First-principles data

| Compound | Space group | Case | Functional | Result |
|---|---|---|---|---|
| NiFeCrO<sub>4</sub> | P4<sub>1</sub>22 | - | r2SCAN+U | hole eff. mass (ab plane) 6.5 m_0; c-axis hole effective mass 14 m_0 |
| CaMg<sub>30</sub>VO<sub>32</sub> | P4/mmm | calculated at 600 K | r2SCAN+U | cutoff frequency for 50% of the phonon heat transport in 100 nm grains 150 1/cm; cutoff frequency for 90% of the phonon heat transport in 100 nm grains 338 1/cm |
| digallium pentatelluride | I4/m | gallium vacancy defect, at the chemical potential limit most favorable to the defect | r2SCAN+rVV10 with HSE06 band edges | formation energy with the Fermi level at midgap 1.03 eV |
| Sc<sub>3</sub>NTe<sub>3</sub> | P2<sub>1</sub>/c | - | r2SCAN meta-GGA | effective mass of holes at 13° to the bc-plane normal 0.22 m_0; hole eff. mass (13° from c) 0.53 m_0; hole effective mass along b 1.0 m_0 |